| compound | space group | case | method | remark | RPBE adsorption energy of O [eV] |
|---|---|---|---|---|---|
| Cu5Pt5Sr2 | Cmmm | slab: large | RPBE | −0.82 eV on another face | -0.53 |